Computed values

compound & space group & system & functional & remark & result \\
\hline
AlCa$_2$Ba & P4/mmm, No. 123 & at the lattice parameters of BaCa$_2$Mg & r²SCAN+SOC & - & mean magnitude of the group velocity on the Fermi surface 3.412 10⁵ m/s \\
GaCoBa$_2$ & R3m, No. 160 & - & BEEF-vdW & doubtful & mean magnitude of the group velocity on the Fermi surface 1.981 10⁵ m/s \\
MgCa$_3$ & Pm$\bar{3}$m, No. 221 & - & HISS & doubtful & mean magnitude of the group velocity on the Fermi surface 5.673 10⁵ m/s \\
GaCa$_2$Sr & P4/mmm, No. 123 & - & HSE12s & doubtful & mean magnitude of the group velocity on the Fermi surface 4.525 10⁵ m/s \\
TaVP$_2$ & P$\bar{3}$m1, No. 164 & at the lattice parameters of VWP$_2$ & DFT (r2SCAN) & doubtful & mean magnitude of the group velocity on the Fermi surface 2.883 10⁵ m/s; ħω_p,c 3.264 eV \\
AlAg & I4$_1$/amd, No. 141 & at the lattice parameters of AgIn & DFT (r2SCAN) & doubtful & mean magnitude of the group velocity on the Fermi surface 10.34 10⁵ m/s \\
L12 Pt$_3$Y & - & - & LAK & doubtful & mean magnitude of the group velocity on the Fermi surface 4.180 10⁵ m/s \\
GaAuLaCd & F$\bar{4}$3m, No. 216 & - & DFT-LDA & doubtful & mean magnitude of the group velocity on the Fermi surface 8.515 10⁵ m/s \\
NiMoV$_2$ & P4/mmm, No. 123 & at 3 gigapascals & DFT (r2SCAN) & doubtful & mean magnitude of the group velocity on the Fermi surface 2.444 10⁵ m/s \\
AgIn & P4/nmm & - & HSE03+SOC & doubtful & mean magnitude of the group velocity on the Fermi surface 10.40 10⁵ m/s \\
Sn$_2$CaSb & P4/mmm, No. 123 & - & DFT-LDA & doubtful & mean magnitude of the group velocity on the Fermi surface 7.122 10⁵ m/s \\
RhTi$_2$ & I4/mmm, No. 139 & -3.6% (001) biaxial strain & HISS & - & mean magnitude of the group velocity on the Fermi surface 5.785 10⁵ m/s; strain-induced change in total energy 43.33 meV/atom; avg. in-plane stress (+ = tension) -12.83 GPa \\
Sn$_2$YLa & P4/mmm, No. 123 & - & DFT (PBEsol) & doubtful & mean magnitude of the group velocity on the Fermi surface 2.896 10⁵ m/s \\